Simulation summary

4Hb-TaS$_2$, under biaxial strain of +1% in the (0001) plane by r2SCAN+D3(BJ) → strain perpendicular to the (0001) plane -0.399 %
ULi$_6$O$_6$ [No. 166], under biaxial strain of +2% in the (0001) plane by r2SCAN → strain perpendicular to the (0001) plane -1.000 %
CuCo$_3$ [No. 187], under biaxial strain of -0.8% in the (0001) plane by PBEsol → strain perpendicular to the (0001) plane 0.518 %
AlSiS [No. 166], under biaxial strain of +1.5% in the (0001) plane by r2SCAN+D3(BJ) → strain perpendicular to the (0001) plane -1.025 %